Computed values

| formula | symmetry | theory | remark | result |
|---|---|---|---|---|
| Na2PbBr4 | Cmmm | r2SCAN meta-GGA | - | cell volume V (14 atoms) 442.3 Å³ |
| orthorhombic La-Mg-Sn compound La3Mg4Sn4 | No. 71 | r2SCAN meta-GGA | - | cell volume V (22 atoms) 610.1 Å³ |
| YNbO4 | P-4m2 | SevenNet-l3i5 (machine-learned potential) | - | cell volume V 70.67 Å³; number of formula units Z 1; volume per atom 11.78 Å³ |
| rhombohedral ZnPb3S3Se | No. 160 | optB86b-vdW | - | cell volume V (hexagonal axes) 581.4 Å³; number of atoms in the cell 24 |
| AgCuSn2 | P-3m1 | DFT (PBE) | - | cell volume V (4 atoms) 88.48 Å³ |
| cubic Ti-Mo-Pt compound Ti2MoPt | No. 225 | r2SCAN meta-GGA | - | cell volume V (16 atoms) 245.0 Å³; volume per atom 15.31 Å³ |
| tetragonal Ba2FeTaO6 (barium iron tantalum oxide) | No. 123 | DFT (PBE) | not the ground state | cell volume V (Z = 1) 138.7 Å³; volume per atom 13.87 Å³ |
| monoclinic TiMo5N6 (titanium molybdenum nitride) | No. 12 | PET-OMAD-S (machine-learned potential) | - | cell volume V 233.4 Å³; number of formula units Z 2; volume per atom 9.726 Å³ |
| tetragonal LiAlSiSe4 | No. 82 | PET-OMat-S (machine-learned potential) | - | cell volume V 348.2 Å³; number of atoms in the cell 14 |
| hexagonal U5Sb3Te | No. 193 | DFT (PBE) | - | cell volume V (18 atoms) 467.6 Å³ |
| BaGa2 | I41/amd | PET-MAD-S 1.6 (machine-learned potential) | - | cell volume V 340.7 Å³; number of formula units Z 4; volume per atom 28.39 Å³ |
| rhombohedral ScGa2AlO6 (scandium gallium aluminum oxide) | No. 146 | DFT-LDA | - | cell volume V (hexagonal axes) 287.8 Å³; number of formula units Z 3; volume per atom 9.593 Å³ |